Computed values

| Formula | Symmetry | Theory | Remark | Result |
|---|---|---|---|---|
| Y₂Ni₃RuGe₄ | P4̄m2 | r2SCAN | - | absorption of a small sphere in water (400 to 700 nm) 19 μm²/μm³; absorption of a small sphere in water (700 to 1350 nm) 5.6 μm²/μm³ |
| Ba2Mg3GaSn4 | P-4m2 | r2SCAN | - | electrons per atom (filled shells, Ba 5p) 6.0; band centre from the Fermi level (filled shells, Ba 5p) -14.21 eV; electrons per atom (filled shells, Ga 4s) 1.4; band centre from the Fermi level (filled shells, Ga 4s) -6.24 eV; electrons per atom (filled shells, Ga 4p) 2.2; band centre from the Fermi level (filled shells, Ga 4p) -3.52 eV |
| CuPd₃O₄ | Pnnm | Boltzmann equation in r2SCAN+rVV10 | without scattering by spins | ratio of the best direction's lattice thermal conductivity to the worst's at 300 K by the Boltzmann equation in r2SCAN 1.07; lattice thermal conductivity in its worst direction at 300 K by the Boltzmann equation in r2SCAN 53.87 W/(m K); mean lattice thermal conductivity in r2SCAN with dispersion forces at 300 K 56.3 W/(m K) |
| Ni₇Ir₃Si₄ | C2/m | r2SCAN | - | reflectance (450 nm) 51 %; reflectance (550 nm) 56 %; reflectance (633 nm) 58 %; reflectance (650 nm) 58 % |